Au2Ag (Pnma, orthorhombic), neutral Au-site vacancy (VAu) (site 2 of 2), Au-rich case, periodic cell with 24 atoms; GGA-PBEsol; defect formation energy 0.88 eV
InSb2Se (R3m, rhombohedral), 2D form, 3-layer-thick film; rVV10; cleaving energy 0.60 J m⁻²